First-principles data

At the r²SCAN level, ordered Mg0.2Cd0.8O (space group I4/m) ((100)-plane biaxial strain: +2%) (remark: without LO-TO splitting) shows a highest optical phonon frequency at Γ of 457 cm⁻¹.
According to PBEsol, Mg4Sn3GeP8 (space group P1) (remark: without LO-TO splitting) has a highest optical phonon frequency at Γ of 367 cm⁻¹.
At the HSE06 level, Eu3InO (space group Pm-3m) (remark: without LO-TO splitting) shows a highest optical phonon frequency at Γ of 197 cm⁻¹.
According to PBEsol, K3AlP2 (space group Ibam) (+1.6% biaxial strain in the (001) plane) (remark: without LO-TO splitting) has a highest optical phonon frequency at Γ of 368 cm⁻¹.